When wurtzite InP (ε_biax = -0.8% in the (10-10) plane) is calculated with r²SCAN, the E_strained − E_unstrained is 1.346 meV per atom and the direction-averaged in-plane stress σ_ip (positive for tension) is -1.052 GPa.
We ran r²SCAN on ordered Mg0.5Cd0.5Te (R3m, No. 160) (-3% uniaxial deformation along [0001]) and found that its E_strained − E_unstrained is 4.894 meV per atom and its uniaxial stress (+ tensile, − compressive) is -1.448 GPa.